Calculated properties

[GW (G0W0@PBE)] α-Li2O, at p = 2 GPa: calculated Eg (direct) = 8.090 eV
[DFT (LDA)] 2H-SiC, (10-10) slab, d_slab = 13.4 Å, hydrogen termination: calculated Eg (direct) = 2.976 eV; vs experiment: bulk SiC (3C, F-43m): smallest direct gap 6.0 eV (298 K)
[DFT-PBEsol] antifluorite Rb2S: calculated Eg (direct) = 2.430 eV
[GW (G0W0@PBEsol)] rutile GeO2, +0.75% isotropic strain within the (001) plane: calculated Eg (direct) = 3.012 eV; vs experiment: unstrained GeO2 (rutile, P42/mnm): band gap 4.6 eV